Within r²SCAN+U, Ca2CrWO6 [P-1, #2] is found to have a spontaneous polarisation of 0.0 μC/cm².

Within DFT (r2SCAN), Sr2InGaO5 [Cmc21] is found to have a spontaneous polarisation of 42.6 μC/cm², a switching barrier upper bound of 99.0 meV/atom, a polar well depth upper bound of 99.0 meV/atom, an ideal switching field upper bound of 43.8 MV/cm and a non-polar reference's energy above the crystal of 99.0 meV/atom.

Within r²SCAN+U+rVV10, CsMo3Br3Cl4 [P-31c, #163] is found to have a spontaneous polarisation of 0.0 μC/cm².

Within DFT (r2SCAN), SiP2O7 [P63/m] is found to have a spontaneous polarisation of 0.0 μC/cm².

Within DFT (r2SCAN), yttrium tantalate [Cmc2_1, #36] is found to have a spontaneous polarisation of 45.3 μC/cm², a switching barrier upper bound of 24.2 meV/atom, a polar well depth upper bound of 24.2 meV/atom, an ideal switching field upper bound of 10.0 MV/cm and a non-polar reference's energy above the crystal of 24.2 meV/atom.